DFT results

r²SCAN with HSE06 band edges run on orthorhombic BiCuPdSe3 (space group P2_12_12_1), Bi on the Pd site, growth conditions most conducive to defect formation finished: formation energy at the VBM for charge state -1 = 1.98 eV
r²SCAN with HSE06 band edges run on tetragonal CaZrV2O8 (space group I-4m2), H interstitial defect, growth conditions most conducive to defect formation (remark: further charges may be stable) finished: formation energy at the VBM for charge state +1 = -2.18 eV, formation energy at the VBM for charge state 0 = 0.91 eV